Simulation summary

At the r²SCAN+U level, Co2B2O5 (cobalt pyroborate) (P-1) shows a mean atoms-in-molecules (AIM) charge on Co of 1.45 e, a mean atoms-in-molecules (AIM) charge on B of 2.42 e and a mean atoms-in-molecules (AIM) charge on O of -1.55 e.
According to r²SCAN+rVV10, TlIn2Br4 (thallium indium bromide) (C2/m) has a mean atoms-in-molecules (AIM) charge on Tl of 0.69 e, a mean atoms-in-molecules (AIM) charge on In of 0.93 e and a mean atoms-in-molecules (AIM) charge on Br of -0.64 e.